Within DFT-r2SCAN, In2CuGeO6 [Pbcm] is found to have a max. atomic moment of 0.66 μ_B, a saturation magnetization of 0.00 T and a lowest energy among non-FM spin configurations, referenced to FM of -8 meV per magnetic atom.